Calculated properties

DFT (r2SCAN) run on BeCu3P2 (space group P-4m2, No. 115) finished: ω_ln = 19.1 meV, London magnetic penetration depth of the defect-free crystal from r2SCAN = 45 nm, clean-limit coherence length (r2SCAN) = 1476 nm, λ_ep⟨(ħω)²⟩ with the r²SCAN functional = 311 meV²
DFT-PBEsol run on KGa2Ge2 (space group I4/mmm) finished: ω_ln = 12.1 meV, clean-limit London penetration depth = 48 nm, ξ_clean = 1888 nm, λ⟨ω²⟩ = 100 meV²
DFT-PBEsol run on CaAu2 (space group Imma) finished: ω_ln = 6.6 meV, λ⟨ω²⟩ = 29 meV²
DFT-PBEsol run on B2 BeTi finished: ω_ln = 23.7 meV, λ⟨ω²⟩ = 107 meV²
DFT-PBEsol run on Ag2H2Pd (space group P-3m1, No. 164) finished: ω_ln = 36.4 meV, clean-limit London penetration depth = 34 nm, ξ_clean = 797 nm, superconducting gap variation over the Fermi surface = 83 %, λ⟨ω²⟩ = 2133 meV²
DFT-PBEsol run on Cu2LiSn (space group P63/mmc, No. 194) finished: ω_ln = 14.3 meV, λ⟨ω²⟩ = 87 meV²
DFT-PBEsol run on GaSnSr2 (space group Amm2, No. 38) finished: ω_ln = 9.9 meV, λ⟨ω²⟩ = 28 meV²
DFT-PBEsol run on NbTa2 (space group I4/mmm, No. 139) finished: ω_ln = 13.0 meV, clean-limit London penetration depth = 33 nm, ξ_clean = 44 nm, superconducting gap variation over the Fermi surface = 23 %, λ⟨ω²⟩ = 232 meV²
DFT-PBEsol run on PdSbAs (space group P213) finished: ω_ln = 13.5 meV, λ⟨ω²⟩ = 79 meV²
DFT-PBEsol run on CoLiSe4Ta (space group R3m, No. 160) finished: ω_ln = 11.2 meV, clean-limit London penetration depth = 126 nm, ξ_clean = 22 nm, superconducting gap variation over the Fermi surface = 86 %, λ⟨ω²⟩ = 237 meV²
DFT-PBEsol run on SnTh (space group Fm-3m, No. 225) finished: ω_ln = 10.4 meV, λ⟨ω²⟩ = 17 meV²
DFT-PBEsol run on AlBa2GeSi2 (space group P-6m2, No. 187) finished: ω_ln = 13.1 meV, clean-limit London penetration depth = 68 nm, ξ_clean = 66 nm, superconducting gap variation over the Fermi surface = 58 %, λ⟨ω²⟩ = 261 meV²
DFT-PBEsol run on Au2Ba2GeSi (space group P-6m2, No. 187) finished: ω_ln = 8.3 meV, clean-limit London penetration depth = 65 nm, ξ_clean = 71 nm, superconducting gap variation over the Fermi surface = 68 %, λ⟨ω²⟩ = 124 meV²